Compound & Symmetry & Method & Remark & Result \\
\hline
Mg$_{4}$O$_{5}$Zn & C2/m & r2SCAN+rVV10 & - & net magnetic moment per f.u. 0.00 Bohr magnetons \\
Ba$_{3}$Ge$_{2}$MgO$_{8}$ & P$\bar{3}$ & r2SCAN & - & total magnetic moment per formula unit 0.00 μB \\
FeLiO$_{4}$V & Cmcm & r2SCAN+U & - & net magnetic moment 0.00 μB per formula unit \\
Cl$_{4}$Cu$_{3}$Rb & R32 & r2SCAN+rVV10 & - & magnetic moment per formula unit 0.00 μB \\
CuNbSi & Cmcm & r2SCAN & - & total magnetic moment 0.00 μB/formula unit \\
Ag$_{3}$HfO$_{5}$Rh & P$\bar{3}$1m & r2SCAN & - & total magnetic moment 0.00 μB per formula unit \\
Mg8Hg7ZnSi16As32 & I-4 & r2SCANh & - & net moment per formula unit 0.00 μB \\
Cu$_{2}$YZn & P6$_{3}$/mmc & r2SCAN & - & net moment 0.00 μB/formula unit \\
CaLi$_{8}$Mg$_{7}$P$_{8}$ & F$\bar{4}$3m & r2SCANh & - & total magnetic moment 0.00 μB/formula unit \\
CoNi$_{2}$Ru & F$\bar{4}$3m & AM05 & another spin order may be lower & magnetic moment 3.53 μB/formula unit \\
HgTe$_{4}$TiTl$_{2}$ & I$\bar{4}$2m & r2SCAN+rVV10 & - & net magnetic moment 0.00 μB/formula unit \\
NbVO5 & P4/n & SCAN & - & total magnetic moment 0.00 μB per formula unit \\
F$_{6}$InNi & P$\bar{1}$ & r2SCAN+U & - & total magnetic moment 1.00 μB/formula unit \\
In$_{2}$MgTe$_{4}$ & R$\bar{3}$m & HSE06+D3 & - & magnetic moment 0.00 μB per formula unit \\
MoReTe$_{4}$ & P$\bar{6}$m2 & r2SCAN & another spin order may be lower & net moment 0.95 μB/formula unit \\
LiCaAg & Pnma & r2SCAN & - & net moment per formula unit 0.00 μB \\